Simulation summary

| Formula | Space group | Theory | Remark | Result |
|---|---|---|---|---|
| RbCu2Sc3Te6 | C2/m | r2SCAN+rVV10 | - | energy above hull 0.0 meV/atom; cohesive energy 4.19 eV/atom; density 5.38 g/cm³; formation energy with spin-orbit coupling -1.118 eV/atom |
| Cs2Sm2USe6 | C2/m | r2SCAN+rVV10 | 4f levels left out | energy above hull 1 meV/atom; density 5.43 g/cm³; net moment without 4f moments 0.00 μB per formula unit; formation energy with spin-orbit coupling -1.888 eV/atom |